DFT results

Cu2IBr (C2/m, monoclinic) by r2SCAN → net magnetic moment 0.00 μB/formula unit
TaNb2O6 (P42/mnm, tetragonal) by r2SCAN → net moment per formula unit 0.00 μB
Sc8CoAu5Cu2 (I4/mmm, tetragonal) by PBEsol → magnetic moment per formula unit 0.35 μB
YSeS (P4/nmm) by vdW-DF3-opt2 → magnetic moment 0.00 μB per formula unit
Mo2S3 (P21/m, monoclinic) by r2SCAN+rVV10 → M_tot per f.u. 0.17 μ_B
Ba8Hf3Zr5O24 (R-3m, rhombohedral) by HSEsol → total spin moment 0.00 μB per formula unit
Ta2FeCoNi4 (Cmmm, orthorhombic) by PBEsol (remark: another spin order may be lower) → magnetic moment 2.21 μB per formula unit
MnCr2Te4 (Fdd2, orthorhombic) by r2SCAN → magnetic moment 11.00 μB per formula unit
Mn4GeP (Pnma, orthorhombic) by r2SCAN → magnetic moment 1.6 μB/formula unit
Pm3S4 (I-43d, cubic) by r2SCAN+rVV10 (remark: 4f moments left out) → total magnetic moment 0.00 μB/formula unit
FeOF (Pmmn, orthorhombic) by r2SCAN+U+rVV10 → M_tot 0.00 μB per formula unit
Na3Mn4P4 (P4mm, tetragonal) by r2SCAN → net moment 0.00 μB/formula unit
Tl2ReI4Cl2 (C2/m) by r2SCAN+rVV10 → net moment 0.00 μB/formula unit
Rh8Fe (I4/mmm, tetragonal) by PBEsol → net magnetic moment 1.64 μB/formula unit
Pmnb Li2MnSiO4 by r2SCAN+U → net moment 0.00 μB/formula unit
YOTeBr (P4/nmm) by r2SCAN+rVV10 → M_tot 0.00 μB per formula unit
MnPdNi2 (P4/mmm) by HSE06 (remark: doubtful: it relaxed to a cell whose proportions differ from the given one's by over 8%) → magnetic moment per formula unit 6.00 μB
PtInAl (R-3m, rhombohedral) by r2SCAN → M_tot per f.u. 0.00 μ_B
Pb2NiMoO6 (Fm-3m, cubic) by PBE (remark: other calculations of this phase find no net moment) → total spin moment 2.0 μB per formula unit
AuTh2N2 (I4/mmm, tetragonal) by r2SCAN → magnetic moment 0.00 μB/formula unit
Sr3InO (Pm-3m, cubic) by r2SCAN+rVV10 → magnetic moment 0.00 μB/formula unit
LaRh3Ge2 (Imma) by r2SCAN → M_tot 0.00 μB per formula unit
Zr3B4 (Immm, orthorhombic) by r2SCAN (remark: the magnetic order is undecided) → net moment per formula unit 0.24 μB
LaMn3In6 (P21/m, monoclinic) by PBE → net magnetic moment 0.00 μB per formula unit
RhMn3Ag2 (Pm) by optB88-vdW (remark: another spin order may be lower) → total magnetic moment 3.41 μB/formula unit
TiMoCo3Al3 (R-3m, rhombohedral) by r2SCAN (remark: another spin order may be lower) → total magnetic moment 4.63 μB/formula unit
LaOs4Sb12 (Im-3) by PBEsol → magnetic moment 0.00 μB per formula unit
Be6BPO4N4 (Pnma, orthorhombic) by r2SCAN+rVV10 → net moment 0.00 μB/formula unit
Sc3Ti3In2 (Amm2, orthorhombic) by PBEsol (remark: another spin order may be lower) → magnetic moment 1.89 μB/formula unit
Na2MnSnSe4 (I-4, tetragonal) by B1WC → magnetic moment 0.00 μB/formula unit
Ti8O2N3 (R-3m, rhombohedral) by r2SCAN → net moment per formula unit 0.00 μB
CoZnPF (Cmc21, orthorhombic) by r2SCAN+rVV10 (remark: the magnetic order is undecided) → magnetic moment 0.21 μB/formula unit